Simulation summary

MgPtTeO₆ in P3̄1c was studied in r2SCAN, where its unit-cell volume equals 203.9 Å³ and its number of atoms in the cell equals 18.

Within r2SCAN+rVV10, CoTaTe3 in P21/m is found to have a unit-cell volume of 258.5 Å³ and a number of atoms in the cell of 10.

MgZnO₂ in P4/mmm was studied in r2SCAN, where its unit-cell volume equals 38.09 Å³ and its number of formula units Z equals 1.

Within r2SCAN, Fe₂Co₁₂P₇ in P6̄ is found to have a unit-cell volume of 229.9 Å³ and a number of atoms in the cell of 21.

Within r2SCAN, ZrMn₂Ru₃ in P3̄m1 is found to have a unit-cell volume of 180.4 Å³, a number of formula units Z of 2 and a volume per atom of 15.03 Å³.

Sr4Te3O in Pm-3m was studied in PBE, where its unit-cell volume equals 275.1 Å³ and its number of atoms in the cell equals 8.

Within AM05, SrRuNO₂ in P4/mmm (remark: doubtful) is found to have a unit-cell volume of 60.35 Å³ and a number of atoms in the cell of 5.

Within r2SCAN+rVV10, Bi₂PtO₆ in P3̄1c is found to have a unit-cell volume (Z = 2) of 247.9 Å³.